[GGA-PBE] Ti3Sn [Cmcm], no spin: mass density = 6.02 g cm⁻³, cohesive energy = 5.05 eV/atom, DOS at the Fermi level = 0.81 per eV per atom; vs lab value: Ti3Sn (P63/mmc): density 6 g/cm³
[r2SCAN+rVV10] Li2CN2 [I4/mmm, #139]: mass density = 1.56 g cm⁻³, decomposition energy (negative if stable) = -354 meV/atom, cohesive energy = 4.89 eV/atom; vs lab value: density 1.51 g/cm³ (tetragonal)
[r²SCAN] NiGa [P213, #198]: mass density = 8.72 g cm⁻³, decomposition energy (negative if stable) = 7 meV/atom, cohesive energy = 4.14 eV/atom, DOS at the Fermi level = 0.34 per eV per atom
[r²SCAN] KNaSc2O4 [R-3m]: mass density = 3.55 g cm⁻³, decomposition energy (negative if stable) = 2 meV/atom, cohesive energy = 5.74 eV/atom
[r2SCAN+rVV10] CsNaHfF6 [P63mc, #186]: mass density = 4.22 g cm⁻³, decomposition energy (negative if stable) = 72 meV/atom, cohesive energy = 5.20 eV/atom
[r²SCAN] KIO2F2 [Pca21, #29]: mass density = 3.75 g cm⁻³, decomposition energy (negative if stable) = 12 meV/atom, cohesive energy = 3.13 eV/atom
[r²SCAN] Sc2PtSi2 [C2/m, #12]: mass density = 6.54 g cm⁻³, decomposition energy (negative if stable) = 33 meV/atom, cohesive energy = 5.70 eV/atom, DOS at the Fermi level = 0.50 per eV per atom
[r2SCAN+U] Tl2MnO4 [Fd-3m, #227]: mass density = 8.67 g cm⁻³, DOS at the Fermi level = 0.01 per eV per atom
[GGA-PBEsol] Li2Zn2AsP [P-4m2]: mass density = 4.314 g cm⁻³, avg. NN distance r_NN = 2.486 Å, average nearest-neighbor distance around P (CN = 8) = 2.481 Å, average nearest-neighbor distance around As (CN = 8) = 2.523 Å
[r²SCAN] Li2C2O4 [C2/m, #12]: mass density = 2.05 g cm⁻³, decomposition energy (negative if stable) = 71 meV/atom, cohesive energy = 5.42 eV/atom
[r²SCAN] MgF2 [Pa-3, #205]: mass density = 3.44 g cm⁻³, decomposition energy (negative if stable) = 57 meV/atom, cohesive energy = 4.93 eV/atom; vs lab value: MgF2 (P42/mnm): cohesive energy 363.7 kcal/mol, or 5.257 eV per atom (298 K); MgF2 (tetragonal, P42/mnm): density 3.177 g/cm³ (single crystal, 298 K)
[r2SCAN+U] CsCo2O4 [I-4, #82]: mass density = 3.87 g cm⁻³, decomposition energy (negative if stable) = 136 meV/atom